DFT results

Crystal, Symmetry, Functional, Remark, Result
AlCaSr2, "P4mm, no. 99", vdW-DF, -, volume of the conventional unit cell 157.6 Å³; number of atoms in the cell 4; volume per atom 39.40 Å³
MnPd3O6, Cmmm, r2SCAN+U, -, cell volume V 223.4 Å³; number of formula units Z 2
AlIn3N3Sb, "R3m, no. 160", MACE-MPA-0 (machine-learned potential), -, "cell volume V (hexagonal axes, 24 atoms) 435.1 Å³; volume per atom 18.13 Å³"
double perovskite La2LiO6Ru, -, SevenNet-l3i5 (machine-learned potential), not the ground state, conventional cell volume 254.7 Å³; number of formula units Z 2
SnTiZn2, "P4/mmm, no. 123", PET-OMAD-S (machine-learned potential), -, cell volume (Z = 1) 64.95 Å³
BaCeCl6, "C2/m, no. 12", r2SCAN+rVV10, -, conventional cell volume (Z = 2) 485.6 Å³
Ti2CN, C2/m, PBEsol, -, unit cell volume (24 atoms) 229.9 Å³
NbSn, "P63mc, no. 186", PBEsol, -, unit-cell volume (8 atoms) 201.2 Å³; volume per atom 25.15 Å³
ordered Hf0.5Zr2.5Si2, "P4/m, no. 83", r2SCAN, -, unit-cell volume 185.9 Å³; number of atoms in the cell 10
B2Pd7Sr3, "R-3m, no. 166", r2SCAN, -, cell volume (hexagonal axes) 634.0 Å³; number of atoms in the cell 36
SrScGeH, P-6m2, PBE, -, unit cell volume 85.83 Å³; number of atoms in the cell 4
AgIn5Se8, P-42m, r2SCAN+rVV10, -, volume of the unit cell (Z = 1) 395.5 Å³
PtAuMg2, R-3m, PBEsol, -, "unit cell volume (hexagonal axes, 12 atoms) 201.4 Å³; volume per atom 16.78 Å³"
Ga3N8Sc5, "P4mm, no. 99", HSE06, -, unit cell volume 170.5 Å³; number of formula units Z 1
cubic GeTe, "Fm-3m, no. 225", r2SCAN+rVV10, -, volume of the unit cell (Z = 4) 210.0 Å³; volume per atom 26.25 Å³
C4NbZr3, "R-3m, no. 166", PBE, -, "unit cell volume (hexagonal axes, 24 atoms) 301.6 Å³; volume per atom 12.57 Å³"